According to r2SCAN, the (011) orthorhombic Au3 Bi1 Sr2 surface (Pmmn) has a work function of 3.6 eV. At the r2SCAN level, hexagonal Al5 Ba2 Sn1 Sr3 (P-6m2) shows a wavelength (dip in reflectance) of 540 nm and a reflectance (dip in reflectance) of 50 %. At the BEEF-vdW level, α′-Ag3In (+1% [111] uniaxial strain, lateral dimensions fixed) shows a computed band gap of 0.0 eV. According to HSE06, a random solid solution of Al0.633B0.367N (P63mc) has a computed band gap of 5.3 eV. At the MS-PBEl level, tetragonal Cd2 La1 Pt2 (I4/mmm) (with the lattice vectors of LaPt2Sn2) shows a density of states within about 0.2 eV of the Fermi level of 0.649 states/eV per atom. According to r2SCAN, orthorhombic B4 Ir3 La2 Ru2 (Fmmm) has an electrons per atom (filled shells, La 5d) of 2.0, a band centre from the Fermi level (filled shells, La 5d) of -2.96 eV, an electrons per atom (filled shells, La 4f) of 0.2, a band centre from the Fermi level (filled shells, La 4f) of -1.95 eV, an electrons per atom (filled shells, Ru 4d) of 7.2 and a band centre from the Fermi level (filled shells, Ru 4d) of -2.35 eV. At the r2SCAN level, CdGa4P4S (R3m) (+1.5% biaxial strain in the (10-10) plane) shows an energy relative to the unstrained cell of 4.664 meV/atom and a mean in-plane stress, positive in tension of 2.487 GPa. At the MACE-MPA-0 (machine-learned potential) level, rhombohedral Lu1 O1 P1 Zn1 (R-3m) shows a lowest optical phonon at the zone centre (negative if imaginary) of 73.83 cm⁻¹.